Computed values

## Cs2TlCd2Br7 (No. 139)
r2SCAN+rVV10 results
conduction-band density-of-states effective mass: 0.47 mₑ
CB effective density of states at 300 K: 8.1e+18 cm^-3
energy separation to the next conduction band: 1.35 eV
hole effective mass mh*: 3.3 mₑ
valence-band density-of-states effective mass: 7.6 mₑ
hole effective density of states (Nv) at 300 K: 5.3e+20 cm^-3

## Ni2MnTe3 (No. 12)
r2SCAN results
mean atomic volume: 22.3 Å³/atom